First-principles data

Ca4NH5 (space group R-3m, no. 166) by r²SCAN+rVV10 -> unit-cell volume (hexagonal axes) 392.1 Å³, number of formula units Z 3
WS3 (space group P4/nmm, no. 129) by PBEsol -> unit-cell volume 233.1 Å³, number of atoms in the cell 8, volume per atom 29.13 Å³
NiTa2O6 (space group R3, no. 146) by r²SCAN+U -> volume of the conventional unit cell (hexagonal axes, Z = 3) 324.0 Å³
In4Ga2P3As3 (space group Cm, no. 8) by PBE -> unit cell volume (24 atoms) 628.9 Å³, volume per atom 26.20 Å³
Zr3C2N (space group P-3m1) by r2SCAN -> cell volume (Z = 1) 76.56 Å³
AgInGe2O6 (space group R3) by r²SCAN+rVV10 -> cell volume V (hexagonal axes, Z = 3) 311.3 Å³
CaMgAgAuZn (space group C222_1, no. 20) by PET-OMAD-S (machine-learned potential) -> conventional cell volume (20 atoms) 412.4 Å³, volume per atom 20.62 Å³
BeCdGe2P4 (space group I-4) by PBEsol -> unit-cell volume 313.5 Å³, number of formula units Z 2, volume per atom 19.60 Å³
PdAu5 (space group P2/m, no. 10) by EAM (force field) -> volume of the unit cell 99.53 Å³, number of atoms in the cell 6
Cu2Ga2Si3P4S4 (space group P-4) by HSE06 -> unit cell volume 286.4 Å³, number of atoms in the cell 15
Sc2Ir (space group Fd-3m) by r2SCAN -> unit cell volume 1848 Å³, number of atoms in the cell 96
Sr6CaSn3N2 (space group Cmmm) by r2SCAN -> cell volume V 682.8 Å³, number of formula units Z 2
Zn3SSe2 (space group Cc, no. 9) by HSE06 -> unit cell volume (24 atoms) 528.5 Å³, volume per atom 22.02 Å³
CaZnOS (space group P6_3mc, no. 186) by r2SCAN -> unit cell volume (8 atoms) 138.3 Å³
FePdSn4 (space group I422, no. 97) by PBEsol -> unit-cell volume (12 atoms) 231.8 Å³
C13H14BrNO2S2 (space group P-1, no. 2) by r²SCAN+rVV10 -> volume of the unit cell 700.3 Å³, number of atoms in the cell 66
NaTe2 (space group I4/mmm, no. 139) by r²SCAN+rVV10 -> conventional cell volume 192.4 Å³, number of atoms in the cell 6, volume per atom 32.07 Å³
RbKSnCl4 (space group I4mm, no. 107) by r²SCAN+rVV10 -> unit cell volume 481.3 Å³, number of formula units Z 2
MgBe2Cl6 (space group C2/m) by r²SCAN+rVV10 -> cell volume V (36 atoms) 753.1 Å³
HfZr5Ga3 (space group P6_3/mcm, no. 193) by r2SCAN -> unit cell volume 357.1 Å³, number of formula units Z 2
WNi3 (space group Pm-3n, no. 223) by PBEsol -> unit cell volume 93.51 Å³, number of formula units Z 2
In2GaAs3 (space group P3m1, no. 156) by PBEsol -> unit cell volume 158.4 Å³, number of formula units Z 1, volume per atom 26.40 Å³
FeCo2PtB2 (space group Fmm2, no. 42) by PBEsol -> unit cell volume 227.6 Å³, number of atoms in the cell 24
Sr5Al6O14 (space group Cmc2_1, no. 36) by r2SCAN -> unit-cell volume 1388 Å³, number of formula units Z 4
Zn3CdTe4 (space group P-43m, no. 215) by PBE -> cell volume V 247.0 Å³, number of formula units Z 1
Ca2NiPtGa (space group Cm, no. 8) by PET-OMat-S (machine-learned potential) -> conventional cell volume (10 atoms) 205.7 Å³, volume per atom 20.57 Å³
Sr3N2 (space group Ia-3, no. 206) by r²SCAN+rVV10 -> unit-cell volume (80 atoms) 1819 Å³
Ti2WNi (space group Immm) by SevenNet-l3i5 (machine-learned potential) -> volume of the unit cell 120.2 Å³, number of atoms in the cell 8
TiRh2Pt5BeSi (space group I4mm) by r2SCAN -> volume of the conventional unit cell 288.8 Å³, number of atoms in the cell 20
Sc4AsTe4 (space group I4/m) by r²SCAN+SOC -> unit cell volume 484.7 Å³, number of atoms in the cell 18, volume per atom 26.93 Å³
K3YIr2O9 (space group P-3m1, no. 164) by r2SCAN -> cell volume 197.8 Å³, number of atoms in the cell 15
Mg3CaO4 (space group Pmmm, no. 47) by PET-OMat-S+D3(BJ) (machine-learned potential) -> volume of the conventional unit cell (8 atoms) 84.32 Å³